Sc2AlN3 in P-3m1, P3m1 order with 33% unlike pairs; MACE-MPA-0 (machine-learned potential); energy relative to the P-3m1 ordering with 33% unlike pairs -2.942 meV per atom